DFT results

compound & symmetry & system & theory & result \\
\hline
orthorhombic Ba$_{2}$IrZn & Amm2, #38 & Mössbauer hyperfine parameters of 193Ir & r2SCAN & isomer shift against Ir metal (Ir) 1.53 mm/s \\
cubic Ni$_{7}$Ir & Fm$\bar{3}$m, #225 & Mössbauer hyperfine parameters of 193Ir & r2SCAN & isomer shift against Ir metal (Ir) 1.18 mm/s; quadrupole splitting (Ir) 0.00 mm/s \\
triclinic NaAg$_{2}$IrBr$_{8}$ & P$\bar{1}$, #2 & Mössbauer hyperfine parameters of 193Ir & r2SCAN+rVV10 & isomer shift against Ir metal (Ir) -1.63 mm/s \\
Hf3IrGa3 & Cmcm & 193Ir Mössbauer spectrum & r2SCAN & isomer shift against Ir metal (Ir) 0.37 mm/s \\